Computed values

Calculations on MnAl2O4 spinel (space group Fd-3m) with r²SCAN+U yield an EFG asymmetry parameter η at the O site of 0.00, an unsigned quadrupole coupling constant (QCC) of O of 0.691 MHz and a max. NQR freq. (O) of 0.207 MHz.

Calculations on Bi3TeCl7 (space group P3m1) with r²SCAN+rVV10 yield an average volume per atom of 32.5 Å^3/atom.

Calculations on Rb2BaPa2S7 (space group I4/mmm) with r²SCAN+rVV10 shifted to the HSE06 gap yield a refractive index for 589 nm light polarised normal to the c axis of 2.59 and a refractive index along the c axis at 589 nm of 2.61.

With rev-vdW-DF2, we obtain for a 2D sheet of monoclinic chromium thiophosphate (space group C2/m) (2 layers thick) a cleaving energy of 0.32 J m-2.

Calculations on Li3TaO4 (space group P2/c) with r²SCAN shifted to the HSE06 gap yield a RI at 589 nm (vibration direction 3° from a) of 1.92, a real part of the refractive index for E ∥ b at 589 nm of 1.93 and a n(589 nm) nearly ⊥ ab of 1.97.

With DFT-r2SCAN, we obtain for a neutral Li-site vacancy (site 2 of 5) in monoclinic Li$_{8}$TeSe$_{3}$O$_{16}$ (space group P2) (28-atom simulation cell) a total spin magnetic moment of the cell of 1 μ_B and a largest local magnetic moment (spin contribution) of 0.589 μ_B.

Calculations on Cs2Na3LiAsP (space group Pm) with SG4 yield an electron effective mass of 0.12 m0.

With DFT-r2SCAN, we obtain for triclinic Y$_{2}$BaSi$_{2}$O$_{7}$F$_{2}$ (space group P-1) a bulk modulus divided by modulus of rigidity of 1.75, a longitudinal sound velocity of 5.98 km s⁻¹, a sound velocity v$_{T}$ (shear mode) of 3.40 km s⁻¹, a Debye velocity of 3.78 km s⁻¹, a θ$_{Debye}$ of 474 K and a κ$_{min}$ of 1.3 W/m-K.

Calculations on Fm-3m Pd(100) on P-6m2 GaSe(0001) with r²SCAN+rVV10 with HSE06 band edges (remark: this method failed a lab check: a barrier's change between two metals on one substrate) yield a Φ$_{Bn}$ of 0.909 eV and a Φ$_{Bp}$ of 0.872 eV.

Calculations on In on the Sn site (site 1 of 3) in orthorhombic Sn$_{4}$AuSb$_{3}$ (space group Pmn2$_{1}$) (substitution level 1/16) with DFT-HSE06 (remark: doubtful: it includes the strain energy of another functional's geometry) yield a substitution energy of 0.00 eV.

With DFT-HSE06, we obtain for a vacancy of B next to a vacancy of N in h-BN (space group P63/mmc) (remark: the host may rearrange around v_B–v_N(-2)) an E(-/2-) - E$_{VBM}$ of 4.11 eV and an E$_{CBM}$ - E(-/2-) of 1.44 eV.

With DFT-r2SCAN, we obtain for tetragonal CuAgAsO$_{4}$ (space group I-4) an energy above the hull (EAH) of 38 meV/atom, a cohesive energy (E$_{coh}$) of 3.92 eV per atom and a density of 5.45 g cm⁻³.